compound & space group & functional & result \\
\hline
hexagonal Lu5Si3 & P6_3/mcm, #193 & DFT (r2SCAN) & volume of the conventional unit cell (16 atoms) 355.8 Å³; volume per atom 22.24 Å³ \\
monoclinic Mo2WNi3AlGe2 & Pm, #6 & DFT-PBEsol & volume of the conventional unit cell (9 atoms) 119.1 Å³; volume per atom 13.23 Å³ \\